First-principles data

TlGaZr$_2$O$_6$ (Amm2, orthorhombic) by DFT-PBE → unit-cell volume (20 atoms) 299.6 Å³, volume per atom 14.98 Å³
NaHSe (P4mm, tetragonal) by r2SCAN+D3(BJ) → unit-cell volume 73.33 Å³, number of atoms in the cell 3, volume per atom 24.44 Å³
W$_5$As$_4$ (I4/m, tetragonal) by DFT-r2SCAN → unit-cell volume 304.7 Å³, number of atoms in the cell 18, volume per atom 16.93 Å³
NiV$_2$S$_4$ (C2/m, monoclinic) by PET-OMat-S (machine-learned potential) → unit-cell volume 206.3 Å³, number of atoms in the cell 14
UBi$_2$ (P4/nmm, tetragonal) by MACE-MPA-0 (machine-learned potential) (remark: not the ground state) → unit-cell volume (6 atoms) 180.0 Å³, volume per atom 30.00 Å³
BiSb$_{31}$O$_{48}$ (P1, triclinic) by r2SCANh → unit-cell volume 1368 Å³, number of formula units Z 1
Ga$_6$Sb$_3$SeS$_2$ (C2/m, monoclinic) by PET-OMAD-S (machine-learned potential) → unit-cell volume 498.7 Å³, number of formula units Z 2
MoSi$_2$O$_6$ (C2/c, monoclinic) by PET-MAD-S 1.6 (machine-learned potential) → unit-cell volume (Z = 4) 408.7 Å³, volume per atom 11.35 Å³
HGaO2 (Pnnm) by DFT-r2SCAN → unit-cell volume (Z = 2) 61.67 Å³
Cu$_3$SI (P2$_1$, monoclinic) by r2SCAN+rVV10 → unit-cell volume 192.2 Å³, number of atoms in the cell 10
KNaPbHgCl$_6$ (R3, rhombohedral) by LAK → unit-cell volume (hexagonal axes) 876.5 Å³, number of formula units Z 3
A15 Mo3Si (Pm-3n) by MS2 → unit-cell volume 116.3 Å³, number of formula units Z 2
GaB$_3$As$_3$P (P3m1, trigonal) by DFT-PBEsol → unit-cell volume 119.4 Å³, number of atoms in the cell 8
RhZnAs (F-43m, cubic) by DFT-r2SCAN → unit-cell volume 200.0 Å³, number of atoms in the cell 12, volume per atom 16.67 Å³
Zr2Cd4O (P-3m1) by DFT-r2SCAN → unit-cell volume 133.5 Å³, number of formula units Z 1
Pb$_2$GeSiP$_4$ (I-4, tetragonal) by DFT-r2SCAN → unit-cell volume 371.9 Å³, number of formula units Z 2
BeSnPAs (Cc) by DFT-r2SCAN → unit-cell volume (16 atoms) 336.2 Å³, volume per atom 21.01 Å³
BaMn$_2$Si$_2$ (I4/mmm, tetragonal) by MACE-MPA-0 (machine-learned potential) (remark: doubtful: it relaxed to a cell whose proportions differ from the given one's by over 8%) → unit-cell volume 204.3 Å³, number of formula units Z 2, volume per atom 20.43 Å³
Sc3SbSe3Te3 (Cm) by DFT-PBEsol → unit-cell volume 538.7 Å³, number of formula units Z 2
C14 ScMn$_2$ by vdW-DF2 → unit-cell volume 176.3 Å³, number of formula units Z 4, volume per atom 14.69 Å³
CeAu4Bi (F-43m) by DFT-r2SCAN → unit-cell volume (Z = 4) 525.8 Å³, volume per atom 21.91 Å³
TmFe₄Ge₂ (P4₂/mnm) by DFT-r2SCAN → unit-cell volume 208.7 Å³, number of formula units Z 2
Rh2ZnGe (Fm-3m) by DFT-PBEsol → unit-cell volume 213.2 Å³, number of atoms in the cell 16
SnSb$_2$S$_2$Te$_2$ (I-4m2, tetragonal) by MACE-MPA-0 (machine-learned potential) → unit-cell volume 404.9 Å³, number of formula units Z 2, volume per atom 28.92 Å³